formula; case; method; cubic forces at classical thermal displacements percent of harmonic; four phonon percent of heat carrying phonons scattering; tunnelling percent of conductivity
half-Heusler BiPdLa; at T = 600 K; r²SCAN+rVV10; 24; 20; 5